We ran HSE06+D3 on BaCrO4 [Pnma] and found that its unit cell volume is 360.0 Å³ and its number of atoms in the cell is 24. We ran revTPSS on SrCo4As12 [Im-3] and found that its volume of the conventional unit cell is 566.1 Å³ and its number of atoms in the cell is 34. We ran r2SCAN+D4 on tetradymite-type Bi2TeSe2 and found that its volume of the conventional unit cell (hexagonal axes) is 468.8 Å³ and its number of formula units Z is 3. When SrPbAsI [Pmm2, No. 25] is calculated with PBE+D3(BJ), the unit-cell volume (4 atoms) is 181.2 Å³. When Ca3Pd4P4 [Pmmm] is calculated with DFT-r2SCAN, the unit-cell volume (Z = 1) is 200.8 Å³. We ran DFT-r2SCAN on Mg2ZnO3 [I4/mmm] and found that its unit-cell volume is 113.4 Å³, its number of atoms in the cell is 12 and its volume per atom is 9.450 Å³. We ran r2SCAN+rVV10 on Bi2Ga3Te6 [P-3m1, No. 164] and found that its unit-cell volume is 721.2 Å³ and its number of formula units Z is 2. We ran PET-OMat-S (machine-learned potential) on Sc4In3N7 [R3m, No. 160] and found that its conventional cell volume (hexagonal axes, 42 atoms) is 510.9 Å³. We ran DFT-PBEsol on HfS2 [Fd-3m] and found that its unit cell volume is 1058 Å³ and its number of formula units Z is 16. When K2ReH9 [P-62m, No. 189] is calculated with r2SCAN+D3, the unit cell volume is 418.0 Å³, the number of atoms in the cell is 36 and the volume per atom is 11.61 Å³. When BeZnCdTe3 [Cc, No. 9] is calculated with DFT-PBEsol, the unit-cell volume (Z = 4) is 660.6 Å³. We ran PET-OMAD-S (machine-learned potential) on AgSnSb [P3m1, No. 156] and found that its unit cell volume (Z = 1) is 72.90 Å³.